TaNbCN in Pmm2, #25; PBE; unit-cell volume 44.97 Å³; number of atoms in the cell 4; volume per atom 11.24 Å³
PtAgMg in Imma, #74; MACE-MPA-0 (machine-learned potential); unit-cell volume 222.6 Å³; number of atoms in the cell 12
SiGeC2 in Pmn2_1, #31; r²SCAN+D3(BJ); unit-cell volume (8 atoms) 92.60 Å³
LaLuAl2O6 in Imm2, #44; MACE-MPA-0 (machine-learned potential); unit-cell volume 213.6 Å³; number of formula units Z 2; volume per atom 10.68 Å³
Pt3Si2 in Cmcm, #63; MACE-MPA-0 (machine-learned potential); unit-cell volume (Z = 4) 305.3 Å³
Pb2ErNbO6 in Fm-3m; PBEsol; unit-cell volume (Z = 4) 572.1 Å³
Pt3Ni2Al in Cmmm, #65; PET-OMat-S (machine-learned potential); unit-cell volume (Z = 4) 328.2 Å³
FeB-type YPt in Pnma, #62; HSE06+D3; unit-cell volume 167.0 Å³; number of atoms in the cell 8
FeCoB in P4/mbm, #127; r2SCAN; unit-cell volume 106.4 Å³; number of formula units Z 4; volume per atom 8.870 Å³
SiGe in P-3m1, #164; GFN1-xTB (tight binding); unit-cell volume 92.25 Å³; number of formula units Z 2
Ba3Al2Si4 in C2/m, #12; r2SCAN; unit-cell volume (Z = 2) 470.9 Å³
As5P in Aem2, #39; rev-vdW-DF2; unit-cell volume 532.5 Å³; number of formula units Z 4
Cs2KVBr6 in Fm-3m; PBEsol; unit-cell volume (40 atoms) 1390 Å³; volume per atom 34.76 Å³
Si4Ge3Sn in P3m1, #156; SCAN; unit-cell volume 181.8 Å³; number of formula units Z 1
FeCoSi2 in P2_1, #4; revTPSS; unit-cell volume 84.96 Å³; number of atoms in the cell 8; volume per atom 10.62 Å³
Sn7Ge5Si2 in Cm, #8; PBEsol; unit-cell volume 781.1 Å³; number of formula units Z 2